Computed values

Q: What does GGA-PBEsol give for Ni5Pb (space group Cmmm) (using the Ni5Ge cell parameters)?
A: The computed band gap is 0.00 eV.

Q: What does LDA give for Zr5Ru4Co (space group P4/mmm)?
A: The computed band gap is 0.00 eV.